{"compound": "tetragonal FePd2Au intermetallic", "space_group": "No. 123", "method": "r2SCAN", "elastic shear modulus [GPa]": 46.4, "Young's modulus E [GPa]": 128, "Poisson ratio": 0.37, "crystallographic density Dx [g/cm³]": 12.8, "B [GPa]": 169, "universal elastic anisotropy index": 1.7}
{"compound": "CuAu(101) on W2C(101) (ζ-Fe2N structure)", "method": "r²SCAN+rVV10", "interfacial work of separation [J m-2]": 3.08, "work of adhesion (capped at twice the metal surface energy) [J m-2]": 2.81, "wetting angle θ [deg]": 0, "interface spacing [Å]": 1.89}
{"compound": "CsCO2N6", "space_group": "P21/c", "method": "r²SCAN with spin–orbit coupling", "spin-orbit-induced spin splitting in the valence band [meV]": 0.00, "valence-band linear Rashba/Dresselhaus spin-splitting coefficient [eV Å]": 0.00, "SOC-induced conduction-band spin splitting [meV]": 0.00, "coefficient α of the linear-in-k spin splitting in the conduction band [eV Å]": 0.00}
{"compound": "CuPt-ordered Ga2PAs", "space_group": "R3m", "system": "at 1.5 GPa", "method": "GW (G₀W₀@PBE)", "theoretical band-gap energy [eV]": 1.87, "experiment": "GaP0.5As0.5 (alloy, F-43m) at ambient pressure: band gap 2.05 eV"}
{"compound": "monoclinic yttrium scandium nickel antimonide YScNi2Sb2", "space_group": "No. 6", "method": "HSE06", "theoretical minimum direct energy gap [eV]": 0.38, "theoretical band gap in the presence of spin-orbit coupling [eV]": 0.34, "theoretical smallest same-k valence-to-conduction gap with SOC [eV]": 0.34}
{"compound": "pseudobrookite iron(III) titanate", "system": "(110) face, terminated by 2 O, with O beneath, from the bulk band edges", "method": "r²SCAN+U", "valence band maximum below the vacuum level [eV]": 6.49}
{"compound": "orthorhombic potassium gallium fluoride KGa2F7", "space_group": "No. 65", "method": "PBEsol", "remark": "doubtful", "harmonic mean of the directional hole effective masses [m0]": 3.613}
{"compound": "cubic barium hafnium manganese oxide Ba2HfMnO6", "space_group": "No. 225", "method": "HSE06", "remark": "not the ground state", "lowest zone-center optical phonon frequency (negative if imaginary) [cm^-1]": 131.2}
{"compound": "orthorhombic magnesium palladium arsenide MgPd2As", "space_group": "No. 62", "method": "r2SCAN", "remark": "metallic, and in good metals electrons carry most of the heat", "bulk/shear modulus ratio": 3.21, "longitudinal sound velocity [km/s]": 4.58, "S-wave velocity VS [km/s]": 2.15, "mean sound speed [km/s]": 2.42, "Debye temperature TD [K]": 282, "amorphous limit of the lattice thermal conductivity [W/m·K]": 0.76}
{"compound": "tetragonal BaMgAsF", "space_group": "No. 129", "system": "F-on-As antisite defect (FAs)", "method": "HSE06", "remark": "further charges may be stable", "ε(2+/+) − Ev [eV]": 1.00, "Ec − ε(2+/+) [eV]": 1.20, "ε(+/0) − Ev [eV]": 1.42, "Ec − ε(+/0) [eV]": 0.78}
{"compound": "orthorhombic Co5Rh intermetallic", "space_group": "No. 65", "method": "r2SCAN", "orbital-resolved DOS at EF for Co 3d (eV⁻¹ per Co atom)": 0.65, "orbital-resolved DOS at EF for Rh 4d (eV⁻¹ per Rh atom)": 0.65}
{"compound": "TaNb2S2Se4", "space_group": "P3m1", "method": "rVV10", "lowest zone-center optical phonon frequency (negative if imaginary) [cm^-1]": 21.07}
{"compound": "rhombohedral gallium aluminum chromium oxide Ga2AlCrO6", "space_group": "No. 146", "system": "at T = 300 K", "method": "r²SCAN+U", "median mean free path of heat-carrying phonons [nm]": 80, "median speed of heat-carrying phonons [km/s]": 4.6, "thermal-conductivity-weighted median phonon lifetime [ps]": 15}
{"compound": "tetragonal Sc6AlSn intermetallic", "space_group": "No. 123", "method": "r2SCAN", "saturation magnetization [T]": 0.29, "electron spin polarisation at εF [%]": 61}
{"compound": "dicesium tin hexaiodide double perovskite", "method": "PET-OMat, harmonic, on a structure that the potential relaxed and DFT didn't", "remark": "without LO-TO splitting", "highest Γ-point phonon frequency [cm^-1]": 147}
{"compound": "tetragonal magnesium mercury zinc sulfide Mg2HgZnS4", "space_group": "No. 121", "system": "at T = 300 K", "method": "r2SCAN", "a-axis lattice thermal conductivity [W/m·K]": 4.5, "LTC along the b-axis [W/m·K]": 4.5, "κL along c [W/m·K]": 2.9}
{"compound": "amorphous LaAlO3", "system": "Ta on La's site, mean over sites", "method": "HSE06", "remark": "this method missed its lab check; a learned potential made the glass; only 1 of 6 sites gave a value", "Et − EV, vertical transition 0 → -1 [eV]": 5.65, "EC − Et, vertical transition 0 → -1 [eV]": -0.35}
{"compound": "scheelite-type LiBiF4", "system": "(112) face, F-terminated, with 2 F beneath", "method": "r2SCAN", "ESS − EV (filled surface states) [eV]": 0.12, "depth of empty surface states below the conduction band minimum [eV]": 0.27, "isotropic part of the surface stress tensor (positive for tension) [N/m]": 0.6}
{"compound": "orthorhombic V5Cu intermetallic", "space_group": "No. 65", "method": "HSE06", "incompressibility [GPa]": 193}
{"compound": "NiPt6Si2", "space_group": "C2/m", "method": "r2SCAN", "nickel 3d occupation number per atom": 8.9, "centroid of the occupied Ni 3d PDOS (EF = 0) [eV]": -1.80, "platinum 5d occupation number per atom": 9.0, "centroid of the occupied Pt 5d PDOS (EF = 0) [eV]": -3.70, "silicon 3p occupation number per atom": 2.7, "centroid of the occupied Si 3p PDOS (EF = 0) [eV]": -5.77}
{"compound": "Sc4PdIn3 intermetallic", "system": "(110)-oriented film, roughly 9 angstroms thick, using the ordered phase's crystallographic axes, outermost indium atoms replaced by gallium", "method": "HSE12s", "theoretical band-gap energy [eV]": 0.00}
{"compound": "RhPt6Cu2", "space_group": "P42/mnm", "method": "r2SCAN", "orbital-resolved DOS at EF for Rh 4d (eV⁻¹ per Rh atom)": 2.14, "orbital-resolved DOS at EF for Pt 5d (eV⁻¹ per Pt atom)": 0.96, "orbital-resolved DOS at EF for Cu 3d (eV⁻¹ per Cu atom)": 0.40}
{"compound": "orthorhombic strontium iron oxide Sr3Fe2O5", "space_group": "No. 71", "method": "r²SCAN+U", "incompressibility [GPa]": 108}
{"compound": "orthorhombic BaMgSn intermetallic", "space_group": "No. 62", "method": "r2SCAN", "elastic shear modulus [GPa]": 23.7, "Young's modulus E [GPa]": 57.8, "Poisson ratio": 0.22, "crystallographic density Dx [g/cm³]": 4.77, "B [GPa]": 33.2, "universal elastic anisotropy index": 1.1}